Calculated properties

## ScGaP2O8 [P-4, No. 81]
PBE results
volume of the conventional unit cell: 199.6 Å³
number of atoms in the cell: 12
volume per atom: 16.64 Å³